Simulation summary

Formula, Symmetry, Case, Theory, Remark, Result
"I41/amd Sn(100) on P4/mbm Nb3B2(110), fit 2", -, -, r2SCAN+rVV10, -, separation work 3.18 J m⁻²; minimum interfacial distance 2.87 Å; contact potential difference (CPD) -0.675 eV
monoclinic La3Ir4Ga7, C2/m, -, r²SCAN, -, Ga 4s orbital occupancy per atom 1.1; occupied Ga 4s band centre relative to EF -6.60 eV; Ga 4p orbital occupancy per atom 2.0; occupied Ga 4p band centre relative to EF -3.38 eV
triclinic Ru3Ir2Cu2Al3, P-1, "neutral Al vacancy (VAl) (8-fold site), relative to the pure elements, supercell of 30 atoms", PET-OMat-S (machine-learned potential), -, defect formation energy 3.91 eV
hexagonal Mg4Cu3, P6/mmm, -, r²SCAN, -, color coordinate L* 94; a* -1; b* 6; chroma C* 6
tetragonal NpPtGa5, P4/mmm, -, r²SCAN, -, total magnetic moment per atom 0.00 μB/atom
monoclinic LaIrF7, P2_1/c, -, r²SCAN, -, mean net atomic charge of La from Bader analysis 2.43 e; mean net atomic charge of Ir from Bader analysis 2.23 e; mean net atomic charge of F from Bader analysis -0.67 e
orthorhombic La3InTe6(110) surface, Cmc2_1, "Te-terminated, with LaTe beneath, from the bulk band edges", r2SCAN+rVV10, -, E_vac − E_CBM 3.97 eV
zinc-blende GaSb, F-43m, "Ga vacancy, in the growth that favours it most", r2SCAN+rVV10 with HSE06 band edges, further charges may be stable, E_form (EF at midgap) 1.55 eV